DFT results

rhombohedral F₉GaSn₃ (R-3)
functional: r2SCAN+rVV10
calculated band gap: 4.04 eV

B2 ScCu (Pm-3m)
functional: LDA+SOC
calculated band gap: 0.00 eV
lab value: band gap = 0 eV (CsCl type, a metal, no gap)

cubic CdPbPd₆ (Fm-3m)
functional: GGA-PBEsol
calculated band gap: 0.00 eV

monoclinic Al₄AsP₂Sb (Cm)
functional: r²SCAN
calculated band gap: 1.10 eV